{"compound": "HfGa2", "space_group": "I41/amd, no. 141", "method": "r²SCAN", "electronic density of states at the Fermi level N(EF) [per eV per atom]": 0.29}
{"compound": "V2PtC", "space_group": "R-3m, no. 166", "method": "r²SCAN", "electronic density of states at the Fermi level N(EF) [per eV per atom]": 0.56}
{"compound": "Y4CuIn", "space_group": "C2/c, no. 15", "method": "r²SCAN", "electronic density of states at the Fermi level N(EF) [per eV per atom]": 0.75}
{"compound": "SmCo2B2", "space_group": "I4/mmm, no. 139", "method": "r²SCAN", "electronic density of states at the Fermi level N(EF) [per eV per atom]": 0.33}